Simulation summary

* Sc3ZrCo2 (space group Pmc21): r2SCAN bare conduction-electron plasma energy Ep 2.28 eV, lowest bare plasma energy over all polarisations 1.81 eV, first (lowest) plasmon energy 13.81 eV, total solar absorptance of an opaque surface 44 %, T_lum (film thickness 10 nm) 22 %, spectral extent of optical hyperbolicity 0.00 eV
* B3P2Sb (space group P3m1): PET-OMat-S (machine-learned potential) volume per atom 14 Å^3/atom
* Pd3ZnIn3 (space group R-3m): r2SCAN CIE L* 77, redness (a*) 14, CIE b* 6, chroma in the CIE L*a*b* colour space 15
* Mg17Al12 (space group I-43m), dilute Mn solute: r2SCAN (remark: it replaces Al; with a chemical potential of 0.0 eV for the replaced atom) heat of solution with respect to the pure elemental solute -0.04 eV
* GaBP2 (space group P-4m2): PBEsol second-order elastic constant C33 228.8 GPa, second-order elastic constant C44 100.6 GPa, isotropic Poisson ratio (VRH) 0.213, Vickers hardness (empirical model) 12.66 GPa, longitudinal acoustic velocity (polycrystalline average) 7.749 km s⁻¹, transverse elastic wave velocity in the polycrystal 4.681 km s⁻¹
* Rh8In (space group I4/mmm): r2SCAN interband ε2 at 0.5 eV 232, interband ε2 at 0.75 eV 118, interband ε2 at 1 eV 79, interband ε2 at 1.25 eV 63, interband ε2 at 1.5 eV 45, interband ε2 at 2 eV 28
* Ta8Nb2Al (space group P-1): r2SCAN Ta–Nb nearest-neighbor distance 2.81 angstrom, closest Ta–Ta contact distance 2.83 angstrom, Ta–Al nearest-neighbor distance 2.84 angstrom
* VFeMo6B8 (space group Cm): HSE06 net magnetic moment μ 0.2 μB/atom